Simulation summary

HSE12 predicts that LuTi2Ir2 (I4/mmm) has a unit cell volume (Z = 2) of 187.7 Å³.